Hf2TiC3 (space group P-3m1) by r2SCAN meta-GGA => ε1 at 633 nm 4.1, ε2 at 633 nm 15
tetragonal Sr2Ag4Ga3Sn (space group #115) by r2SCAN meta-GGA => ε1 at 633 nm -14, ε2 at 633 nm 13
tetragonal Ca2NiGa7 (space group #115) by r2SCAN meta-GGA => ε1 at 633 nm 2.7, ε2 at 633 nm 30
trigonal SrCaZn2Si2 (space group #164) by r2SCAN meta-GGA => ε1 at 633 nm 8.9, ε2 at 633 nm 26